r2SCAN+rVV10 run on TaP (001)/CdZnTe2 (100) [zincblende (110)] interface finished: shortest film–substrate distance = 2.82 angstrom
r2SCAN+rVV10 run on Mo (100)/Sr4As2O (001) interface finished: shortest film–substrate distance = 2.63 angstrom, interface dipole Δ = 1.99 eV